Calculated properties

formula; symmetry; functional; remark; result
GaGeI; Cmcm; r²SCAN+rVV10; -; "unit-cell volume 358.9 Å³; number of formula units Z 4"
TiTa2NbC2; Pm; HISS; -; "volume of the conventional unit cell 80.75 Å³; number of atoms in the cell 6"
Al3CuPtRu; Amm2; DFT-r2SCAN; -; "conventional cell volume 166.3 Å³; number of formula units Z 2"
FeV2O7; C2/c; r²SCAN+U; -; unit cell volume (40 atoms) 618.4 Å³
AuMn2; I4/mmm; DFT-r2SCAN; -; conventional cell volume (Z = 2) 93.66 Å³
NbTiO4; Cmmm; DFT-PBEsol; -; "conventional cell volume 132.2 Å³; number of formula units Z 2; volume per atom 11.02 Å³"
AlIn2BAs4; Amm2; DFT-PBEsol; -; "unit cell volume 364.5 Å³; number of atoms in the cell 16; volume per atom 22.78 Å³"
LuPrO3 perovskite; -; r²SCAN+rVV10; -; "cell volume 287.4 Å³; number of formula units Z 4"
HfSn3O8; Cmmm; DFT-PBE; -; "unit-cell volume (24 atoms) 303.8 Å³; volume per atom 12.66 Å³"
SnSe2; I-42d; PW91; doubtful: it relaxed to a cell whose proportions differ from the given one's by over 8%; "conventional cell volume (Z = 4) 412.3 Å³; volume per atom 34.36 Å³"
2H-WSe2; P63/mmc; DFT-r2SCAN; -; "unit-cell volume (6 atoms) 131.1 Å³; volume per atom 21.85 Å³"
MgZr2Br6; P-3m1; rev-vdW-DF2; -; "cell volume V 226.8 Å³; number of formula units Z 1; volume per atom 25.20 Å³"
Ba2Ca4N; I4/mmm; DFT-r2SCAN; -; "cell volume V 584.8 Å³; number of formula units Z 2"
RaB2O4; Pbcn; r²SCAN+rVV10; -; unit-cell volume (28 atoms) 413.8 Å³
Al2ZnPd2; P-3m1; DFT-r2SCAN; -; "volume of the unit cell 79.30 Å³; number of formula units Z 1"
ordered Mg0.4Hg0.6Te; I-4m2; PET-MAD-S 1.6 (machine-learned potential); -; "conventional cell volume (20 atoms) 695.3 Å³; volume per atom 34.76 Å³"